With PET-OMat-S (machine-learned potential), we obtain for ordered Mg0.25Cd0.25Zn0.5O (#6) a volume of the unit cell (8 atoms) of 107.4 Å³ and a volume per atom of 13.42 Å³.

With r²SCAN, we obtain for Mn4Ac6P4O7 (#115) a volume of the unit cell of 417.5 Å³ and a number of formula units Z of 1.

Calculations on Hf3Pt3GaSn2 (Imm2) with r²SCAN yield a volume of the unit cell (Z = 2) of 374.2 Å³.

Calculations on Cd4Te3Se (#8) with PBEsol+D3(BJ) yield a volume of the unit cell of 512.7 Å³ and a number of formula units Z of 2.

With r²SCAN, we obtain for K2H2TeO5 (#12) a volume of the unit cell of 573.6 Å³, a number of formula units Z of 4 and a volume per atom of 14.34 Å³.

Calculations on W5Nb2Ta3 (#10) with MACE-MPA-0 (machine-learned potential) yield a volume of the unit cell of 169.9 Å³, a number of formula units Z of 1 and a volume per atom of 16.99 Å³.

Calculations on Zn3Pt8Si5 (#6) with r²SCAN yield a volume of the unit cell (16 atoms) of 242.7 Å³.

With PET-MAD-S 1.6 (machine-learned potential), we obtain for MoTaSi (#46) a volume of the unit cell of 181.9 Å³ and a number of formula units Z of 4.

With DFT-LDA, we obtain for Mg6Si2NF (#225) a volume of the unit cell (Z = 4) of 600.1 Å³.

Calculations on Al2CoPd6 (#69) with r²SCAN yield a volume of the unit cell of 511.7 Å³ and a number of formula units Z of 4.

With vdW-DF-cx, we obtain for Nb3Se5Cl7 (P21/m) a volume of the unit cell (Z = 2) of 737.1 Å³ and a volume per atom of 24.57 Å³.

With GGA-PBE, we obtain for ZnPt (Pm-3m) a volume of the unit cell of 29.29 Å³, a number of atoms in the cell of 2 and a volume per atom of 14.64 Å³.

With r²SCAN, we obtain for LaBiO4 (C2/c) a volume of the unit cell (Z = 4) of 356.8 Å³.

With r²SCAN, we obtain for Ti3NbC4 (Pm-3m) a volume of the unit cell of 83.52 Å³, a number of formula units Z of 1 and a volume per atom of 10.44 Å³.

Calculations on Al8Zr3Lu (#156) with HSE12s+SOC yield a volume of the unit cell (12 atoms) of 215.5 Å³.

Calculations on Ga2BaTe4 (#97) with HSE yield a volume of the unit cell (14 atoms) of 499.1 Å³ and a volume per atom of 35.65 Å³.